r2SCAN + SOC run on La₂Cr₂C₃ (space group C2/m) finished: MAE density = 0.31 MJ/m³, magnetocrystalline anisotropy energy = 0.10 meV per magnetic atom
r2SCAN + SOC run on Cr2C (space group P-31m) finished: MAE density = 0.35 MJ/m³, magnetocrystalline anisotropy energy = 0.034 meV per magnetic atom
r2SCAN + SOC run on FeCo₇ (space group P4/mmm) finished: MAE density = -0.49 MJ/m³, magnetocrystalline anisotropy energy = -0.033 meV per magnetic atom, spin magnetisation = 2.07 T
r2SCAN + SOC run on manganese (Mn) (space group C2/m) finished: MAE density = 0.52 MJ/m³, magnetocrystalline anisotropy energy = 0.047 meV per magnetic atom
r2SCAN + SOC run on Ta₂CrCo₃ (space group R3̄m) finished: MAE density = -4.04 MJ/m³, magnetocrystalline anisotropy energy = -0.50 meV per magnetic atom, spin magnetisation = 0.80 T
r2SCAN + SOC run on Fe₃Ir₃Ga₂ (space group Pmmm) finished: MAE density = 4.12 MJ/m³, magnetocrystalline anisotropy energy = 0.91 meV per magnetic atom
r2SCAN + SOC run on CoIr₂ (space group I4/mmm) finished: MAE density = 12.2 MJ/m³, magnetocrystalline anisotropy energy = 3.0 meV per magnetic atom
r2SCAN + SOC run on HfMnAl5 (space group P4/mmm) finished: MAE density = -1.37 MJ/m³, magnetocrystalline anisotropy energy = -0.99 meV per magnetic atom
r2SCAN + SOC run on Pd₃Pt₂ (space group I4/mmm) finished: MAE density = 1.74 MJ/m³, magnetocrystalline anisotropy energy = 0.16 meV per magnetic atom, dimensionless magnetic hardness (κ) = 6.67, upper limit of the energy product = 10 kJ/m³, spin magnetisation = 0.22 T
r2SCAN + SOC run on Cu₃MnS₄ (space group P4̄3m) finished: MAE density = 0.040 MJ/m³, magnetocrystalline anisotropy energy = 0.039 meV per magnetic atom
r2SCAN + SOC run on TaMnB₃ (space group Cmcm) finished: MAE density = 1.09 MJ/m³, magnetocrystalline anisotropy energy = 0.30 meV per magnetic atom
r2SCAN + SOC run on Mn₂PtTe₆ (space group P3̄1m) finished: MAE density = 3.09 MJ/m³, magnetocrystalline anisotropy energy = 2.3 meV per magnetic atom, μ₀H_a = 24 T, dimensionless magnetic hardness (κ) = 6.11, upper limit of the energy product = 21 kJ/m³, spin magnetisation = 0.32 T
r2SCAN + SOC run on WMnPt₆ (space group P4/mmm) finished: MAE density = 0.038 MJ/m³
r2SCAN + SOC run on Na₂AgCrBr₆ (space group R3) finished: MAE density = -0.011 MJ/m³, spin magnetisation = 0.13 T
r2SCAN + SOC run on Hf₃Mn₂Ru (space group Cmmm) finished: MAE density = 0.29 MJ/m³, μ₀H_a = 3.0 T, dimensionless magnetic hardness (κ) = 2.48, upper limit of the energy product = 12 kJ/m³, spin magnetisation = 0.24 T
r2SCAN + SOC run on Ba2Mn2Bi2O (space group P63/mmc) finished: MAE density = 0.75 MJ/m³, magnetocrystalline anisotropy energy = 0.46 meV per magnetic atom
r2SCAN + SOC run on CeFeI₆ (space group P3̄1m) finished: MAE density = 0.86 MJ/m³, magnetocrystalline anisotropy energy = 1.7 meV per magnetic atom
r2SCAN + SOC run on CrMoO₃ (space group R3̄) finished: MAE density = -0.92 MJ/m³, magnetocrystalline anisotropy energy = -0.15 meV per magnetic atom
r2SCAN + SOC run on MnFeTe₄ (space group P2/m) finished: MAE density = 3.88 MJ/m³, magnetocrystalline anisotropy energy = 1.8 meV per magnetic atom, μ₀H_a = 23 T, dimensionless magnetic hardness (κ) = 5.27, upper limit of the energy product = 35 kJ/m³, spin magnetisation = 0.42 T
r2SCAN + SOC run on Mn3Pd12As (space group P4/mmm) finished: MAE density = -0.29 MJ/m³, magnetocrystalline anisotropy energy = -0.14 meV per magnetic atom, spin magnetisation = 0.73 T
r2SCAN + SOC run on Zr₂Co₁₂P₇ (space group P6̄) finished: MAE density = 0.30 MJ/m³, magnetocrystalline anisotropy energy = 0.075 meV per magnetic atom, μ₀H_a = 2.1 T, dimensionless magnetic hardness (κ) = 1.72, upper limit of the energy product = 25 kJ/m³, spin magnetisation = 0.36 T
r2SCAN + SOC run on VZn₅ (space group Cmmm) finished: MAE density = 0.077 MJ/m³, magnetocrystalline anisotropy energy = 0.040 meV per magnetic atom